Calculated properties

Calculations on HgS₂SeZn₂ (Cmc2₁) (temperature: 300) with Boltzmann equation in PET-MAD, on a structure that the potential relaxed and DFT didn't yield an average lattice thermal conductivity at 300 K from the Boltzmann transport equation with a machine-learned potential of 1.53 W/m·K, a κ_L along the highest-κ_L direction (BTE, MLIP, 300 K) of 1.83 W/m·K, a phonon thermal conductivity κ_ph in the direction where it is lowest, from the Boltzmann equation with an ML potential at 300 K of 1.01 W/m·K, a κ_L anisotropy (max/min) at 300 K from the phonon BTE with an ML potential of 1.82, an isotropic average of κ_l at 300 K in the absence of isotopic disorder (MLFF-based Boltzmann transport calculation) of 1.57 W/m·K and an avg. phonon linewidth/frequency (300 K, BTE, ML potential) of 3.35 %.
Calculations on IrPtSi₂TaTi (Pmm2) (temperature: 300) with Boltzmann equation in PET-MAD, on a structure that the potential relaxed and DFT didn't yield an average lattice thermal conductivity at 300 K from the Boltzmann transport equation with a machine-learned potential of 33.25 W/m·K, a κ_L along the highest-κ_L direction (BTE, MLIP, 300 K) of 35.22 W/m·K, a phonon thermal conductivity κ_ph in the direction where it is lowest, from the Boltzmann equation with an ML potential at 300 K of 30.75 W/m·K, a κ_L anisotropy (max/min) at 300 K from the phonon BTE with an ML potential of 1.15, an isotropic average of κ_l at 300 K in the absence of isotopic disorder (MLFF-based Boltzmann transport calculation) of 33.92 W/m·K and an avg. phonon linewidth/frequency (300 K, BTE, ML potential) of 0.27 %.
With Boltzmann equation in PET-MAD, on a structure that the potential relaxed and DFT didn't, we obtain for NaO₂Ta (P-6m2) (temperature: 300) an average lattice thermal conductivity at 300 K from the Boltzmann transport equation with a machine-learned potential of 43.83 W/m·K, a κ_L along the highest-κ_L direction (BTE, MLIP, 300 K) of 61.51 W/m·K, a phonon thermal conductivity κ_ph in the direction where it is lowest, from the Boltzmann equation with an ML potential at 300 K of 8.47 W/m·K, a κ_L anisotropy (max/min) at 300 K from the phonon BTE with an ML potential of 7.26, an isotropic average of κ_l at 300 K in the absence of isotopic disorder (MLFF-based Boltzmann transport calculation) of 43.84 W/m·K and an avg. phonon linewidth/frequency (300 K, BTE, ML potential) of 0.90 %.
With Boltzmann equation in PET-MAD, on a structure that the potential relaxed and DFT didn't, we obtain for Ba₃GaN₃ (P6₃/m) (temperature: 300) an average lattice thermal conductivity at 300 K from the Boltzmann transport equation with a machine-learned potential of 2.26 W/m·K, a κ_L along the highest-κ_L direction (BTE, MLIP, 300 K) of 3.22 W/m·K, a phonon thermal conductivity κ_ph in the direction where it is lowest, from the Boltzmann equation with an ML potential at 300 K of 1.78 W/m·K, a κ_L anisotropy (max/min) at 300 K from the phonon BTE with an ML potential of 1.81, an isotropic average of κ_l at 300 K in the absence of isotopic disorder (MLFF-based Boltzmann transport calculation) of 2.27 W/m·K and an avg. phonon linewidth/frequency (300 K, BTE, ML potential) of 3.41 %.
With Boltzmann equation in PET-MAD, on a structure that the potential relaxed and DFT didn't, we obtain for K4Ag2InAlAs4 (C2/m) (temperature: 300) an average lattice thermal conductivity at 300 K from the Boltzmann transport equation with a machine-learned potential of 0.63 W/m·K, a κ_L along the highest-κ_L direction (BTE, MLIP, 300 K) of 0.87 W/m·K, a phonon thermal conductivity κ_ph in the direction where it is lowest, from the Boltzmann equation with an ML potential at 300 K of 0.49 W/m·K, a κ_L anisotropy (max/min) at 300 K from the phonon BTE with an ML potential of 1.76, an isotropic average of κ_l at 300 K in the absence of isotopic disorder (MLFF-based Boltzmann transport calculation) of 0.63 W/m·K and an avg. phonon linewidth/frequency (300 K, BTE, ML potential) of 6.60 %.
Experimentally, YAlO3 (orthorhombic, Pnma) has a thermal conductivity of 11 W/(m K) (single crystal, 300 K, undoped). With Boltzmann equation in PET-MAD, on a structure that the potential relaxed and DFT didn't, we obtain for YAlO3 (P63cm) (temperature: 300) an average lattice thermal conductivity at 300 K from the Boltzmann transport equation with a machine-learned potential of 8.96 W/m·K, a κ_L along the highest-κ_L direction (BTE, MLIP, 300 K) of 11.32 W/m·K, a phonon thermal conductivity κ_ph in the direction where it is lowest, from the Boltzmann equation with an ML potential at 300 K of 7.77 W/m·K, a κ_L anisotropy (max/min) at 300 K from the phonon BTE with an ML potential of 1.46, an isotropic average of κ_l at 300 K in the absence of isotopic disorder (MLFF-based Boltzmann transport calculation) of 9.14 W/m·K and an avg. phonon linewidth/frequency (300 K, BTE, ML potential) of 2.40 %.
With Boltzmann equation in PET-MAD, on a structure that the potential relaxed and DFT didn't, we obtain for GeMgO₃ (P2₁/c) (temperature: 300) an average lattice thermal conductivity at 300 K from the Boltzmann transport equation with a machine-learned potential of 7.95 W/m·K, a κ_L along the highest-κ_L direction (BTE, MLIP, 300 K) of 10.36 W/m·K, a phonon thermal conductivity κ_ph in the direction where it is lowest, from the Boltzmann equation with an ML potential at 300 K of 6.29 W/m·K, a κ_L anisotropy (max/min) at 300 K from the phonon BTE with an ML potential of 1.65, an isotropic average of κ_l at 300 K in the absence of isotopic disorder (MLFF-based Boltzmann transport calculation) of 8.08 W/m·K and an avg. phonon linewidth/frequency (300 K, BTE, ML potential) of 1.31 %.
Calculations on CsHgCdAlTe4 (P31) (temperature: 300) with Boltzmann equation in PET-MAD, on a structure that the potential relaxed and DFT didn't yield an average lattice thermal conductivity at 300 K from the Boltzmann transport equation with a machine-learned potential of 0.32 W/m·K, a κ_L along the highest-κ_L direction (BTE, MLIP, 300 K) of 0.33 W/m·K, a phonon thermal conductivity κ_ph in the direction where it is lowest, from the Boltzmann equation with an ML potential at 300 K of 0.32 W/m·K, a κ_L anisotropy (max/min) at 300 K from the phonon BTE with an ML potential of 1.04, an isotropic average of κ_l at 300 K in the absence of isotopic disorder (MLFF-based Boltzmann transport calculation) of 0.32 W/m·K and an avg. phonon linewidth/frequency (300 K, BTE, ML potential) of 6.30 %.
With Boltzmann equation in PET-MAD, on a structure that the potential relaxed and DFT didn't, we obtain for GeSi3C4 (I-42m) (temperature: 300) an average lattice thermal conductivity at 300 K from the Boltzmann transport equation with a machine-learned potential of 179.81 W/m·K, a κ_L along the highest-κ_L direction (BTE, MLIP, 300 K) of 180.71 W/m·K, a phonon thermal conductivity κ_ph in the direction where it is lowest, from the Boltzmann equation with an ML potential at 300 K of 177.99 W/m·K, a κ_L anisotropy (max/min) at 300 K from the phonon BTE with an ML potential of 1.02, an isotropic average of κ_l at 300 K in the absence of isotopic disorder (MLFF-based Boltzmann transport calculation) of 225.20 W/m·K and an avg. phonon linewidth/frequency (300 K, BTE, ML potential) of 0.19 %.
Calculations on AgB₃Cu₂Pt₄S₁₀ (P222₁) (temperature: 300) with Boltzmann equation in PET-MAD, on a structure that the potential relaxed and DFT didn't yield an average lattice thermal conductivity at 300 K from the Boltzmann transport equation with a machine-learned potential of 8.48 W/m·K, a κ_L along the highest-κ_L direction (BTE, MLIP, 300 K) of 10.85 W/m·K, a phonon thermal conductivity κ_ph in the direction where it is lowest, from the Boltzmann equation with an ML potential at 300 K of 4.26 W/m·K, a κ_L anisotropy (max/min) at 300 K from the phonon BTE with an ML potential of 2.55, an isotropic average of κ_l at 300 K in the absence of isotopic disorder (MLFF-based Boltzmann transport calculation) of 8.65 W/m·K and an avg. phonon linewidth/frequency (300 K, BTE, ML potential) of 1.32 %.
Calculations on BiInSe (Pnma) (temperature: 300) with Boltzmann equation in PET-MAD, on a structure that the potential relaxed and DFT didn't yield an average lattice thermal conductivity at 300 K from the Boltzmann transport equation with a machine-learned potential of 2.53 W/m·K, a κ_L along the highest-κ_L direction (BTE, MLIP, 300 K) of 4.53 W/m·K, a phonon thermal conductivity κ_ph in the direction where it is lowest, from the Boltzmann equation with an ML potential at 300 K of 1.04 W/m·K, a κ_L anisotropy (max/min) at 300 K from the phonon BTE with an ML potential of 4.35, an isotropic average of κ_l at 300 K in the absence of isotopic disorder (MLFF-based Boltzmann transport calculation) of 2.54 W/m·K and an avg. phonon linewidth/frequency (300 K, BTE, ML potential) of 1.10 %.
With Boltzmann equation in PET-OMat, on a structure that the potential relaxed and DFT didn't, we obtain for Mn₂O₆Sc (P4₂/mnm) (temperature: 300) (remark: without scattering by electrons or spins) an average lattice thermal conductivity at 300 K from the Boltzmann transport equation with a machine-learned potential of 9.92 W/m·K, a κ_L along the highest-κ_L direction (BTE, MLIP, 300 K) of 11.08 W/m·K, a phonon thermal conductivity κ_ph in the direction where it is lowest, from the Boltzmann equation with an ML potential at 300 K of 9.34 W/m·K, a κ_L anisotropy (max/min) at 300 K from the phonon BTE with an ML potential of 1.19, an isotropic average of κ_l at 300 K in the absence of isotopic disorder (MLFF-based Boltzmann transport calculation) of 9.93 W/m·K and a phonon thermal conductivity along a at 300 K from the BTE with MLIP force constants of 9.34 W/m·K.
Calculations on Cu₂MgO₄Pt (P2/c) (temperature: 300) with Boltzmann equation in PET-MAD, on a structure that the potential relaxed and DFT didn't yield an average lattice thermal conductivity at 300 K from the Boltzmann transport equation with a machine-learned potential of 23.02 W/m·K, a κ_L along the highest-κ_L direction (BTE, MLIP, 300 K) of 33.18 W/m·K, a phonon thermal conductivity κ_ph in the direction where it is lowest, from the Boltzmann equation with an ML potential at 300 K of 15.09 W/m·K, a κ_L anisotropy (max/min) at 300 K from the phonon BTE with an ML potential of 2.20, an isotropic average of κ_l at 300 K in the absence of isotopic disorder (MLFF-based Boltzmann transport calculation) of 23.65 W/m·K and an avg. phonon linewidth/frequency (300 K, BTE, ML potential) of 0.91 %.